{"formula": "KNaHOCl", "sg": "Pm, No. 6", "xc": "GGA-PBEsol", "formation energy [eV/atom]": -1.58}
{"formula": "manganese aluminum", "sg": "Pm3̄m, No. 221", "case": "biaxial ε∥ = -1%, (111) plane", "xc": "GGA-PBEsol", "remark": "doubtful", "elastic strain energy [meV/atom]": 2.859}
{"formula": "SrCaSnO4", "sg": "Cmcm", "xc": "DD-RSH-CAM", "calculated band gap [eV]": 5.86}
{"formula": "Cu₂MgSiTe₄", "sg": "I4̄2m, No. 121", "xc": "r²SCAN", "ρ [g/cm3]": 5.15, "formation energy ΔEcp relative to the most competing phases [meV/atom]": 24, "cohesive energy [eV/atom]": 3.25}
{"formula": "TlCuAsO4", "sg": "C2/c", "xc": "r²SCAN", "E_hull [meV/atom]": 0.0, "cohesive energy [eV/atom]": 4.03, "ρ [g/cm3]": 6.01, "formation energy with SOC [eV/atom]": -1.121}
{"formula": "silver gold fluoride (Ag₃AuF₈)", "sg": "C222, No. 21", "xc": "r²SCAN", "Ag 4d PDOS at EF (states/eV/Ag atom)": 0.82, "Au 5d PDOS at EF (states/eV/Au atom)": 0.040, "F 2p PDOS at EF (states/eV/F atom)": 0.17}
{"formula": "angelellite (Fe₄O₃(AsO₄)₂)", "measured": "density = 4.862 g/cm³ (angelellite, X-ray density from cell)", "xc": "r²SCAN+U", "ρ [g/cm3]": 4.77, "formation energy ΔEcp relative to the most competing phases [meV/atom]": -2}
{"formula": "intermetallic CaAuCu₄", "sg": "F4̄3m, No. 216", "case": "neutral vacant Cu site (Va_Cu), periodic cell with 24 atoms", "xc": "GGA-PBEsol", "DOS within ~0.4 eV of EF [states/eV per atom]": 0.381}
{"formula": "calcium gold arsenide (CaAuAs)", "sg": "P6̄m2, No. 187", "xc": "GGA-PBEsol", "Debye temperature (elastic) [K]": 223.8}
{"formula": "scandium titanium arsenide (ScTiAs₂)", "sg": "C2/m, No. 12", "xc": "PET-MAD-S 1.6 (machine-learned potential)", "formation energy [eV/atom]": -1.27}
{"formula": "HoRh4B4", "sg": "P42/nmc", "xc": "r²SCAN", "400–700 nm absorption cross section per volume of a sphere in water in the small-particle limit [μm²/μm³]": 14, "700–1350 nm absorption cross section per volume of a sphere in water in the small-particle limit [μm²/μm³]": 5.2}
{"formula": "intermetallic SrCrIn₅", "sg": "P4/mmm, No. 123", "xc": "r²SCAN", "average Sr Bader charge [e]": 1.25, "average Cr Bader charge [e]": 0.33, "average In Bader charge [e]": -0.32}
{"formula": "La5ScIn2N2", "sg": "I4/mmm", "xc": "HSE", "compression modulus [GPa]": 75}
{"formula": "sodium palladium oxide (Na₂PdO₂)", "sg": "Immm, No. 71", "case": "Ca atom occupying a Na lattice site (Ca_Na), Δμ at the growth limit of lowest defect ΔHf", "xc": "r²SCAN with HSE06 band edges", "remark": "further charges may be stable", "defect formation energy with EF halfway between the VBM and CBM [eV]": 1.54}
{"formula": "rubidium aluminum selenide (RbAlSe₂)", "sg": "Fddd, No. 70", "xc": "r²SCAN+rVV10", "E_hull [meV/atom]": 24, "cohesive energy [eV/atom]": 3.83, "ρ [g/cm3]": 3.64}
{"formula": "titanium ditelluride", "sg": "R3̄m, No. 166", "xc": "r²SCAN+rVV10", "450 nm reflectance [%]": 33, "550 nm reflectance [%]": 33, "633 nm reflectance [%]": 26, "650 nm reflectance [%]": 26}
{"formula": "CuMgAs₂O₇", "sg": "P2₁/c, No. 14", "xc": "HSE", "calculated band gap [eV]": 4.31}
{"formula": "tetragonal barium carbide", "xc": "HSEsol", "atomic volume [Å3/atom]": 22.3}
{"formula": "LiGaSiO4", "sg": "Pna21", "case": "(010) surface, ending in Li (out of LiGa) over O, SiO2, O, Ga (out of LiGa) and LiGa, from the bulk band edges", "xc": "HSE", "surface ionization energy [eV]": 8.60}
{"formula": "pyrochlore cadmium pyrotantalate", "case": "electrons", "xc": "HSE06 + spin-orbit coupling", "Seebeck coefficient at 600 K and a carrier concentration of 1e+18 cm⁻³ [μV K⁻¹]": -450, "Seebeck coefficient at 600 K and a carrier concentration of 1e+19 cm⁻³ [μV K⁻¹]": -256, "Seebeck coefficient at 600 K and a carrier concentration of 1e+20 cm⁻³ [μV K⁻¹]": -96}
{"formula": "InGaP₂(100) [zincblende (110)] with an AlInAs₂(112) [zincblende (110)] overlayer, fit 3", "xc": "HSE", "remark": "not checked against measurements", "valence-band offset (AlInAs₂ minus InGaP₂) [eV]": 0.29, "conduction-band offset (AlInAs₂ minus InGaP₂) [eV]": -0.09}
{"formula": "bcc W(100) grown on AlGaN₂(010) [wurtzite (10-10)]", "xc": "r²SCAN+rVV10", "remark": "this method failed a lab check: work of separation", "interface separation energy [J m-2]": 3.50}
{"formula": "intermetallic CaNi₂Sn", "sg": "P6₃/mmc, No. 194", "xc": "r²SCAN", "ε′(633 nm)": -1.4, "imaginary part of the dielectric constant at a wavelength of 633 nm": 9.6}
{"formula": "Rh2TiGe", "sg": "I4/mmm", "xc": "r²SCAN", "remark": "metallic, and in good metals electrons carry most of the heat", "bulk-to-shear modulus ratio": 2.83, "vl [km s⁻¹]": 5.83, "vt [km s⁻¹]": 2.86, "mean sound speed [km s⁻¹]": 3.21, "Debye temperature [K]": 396, "minimum lattice thermal conductivity [W/mK]": 1.1}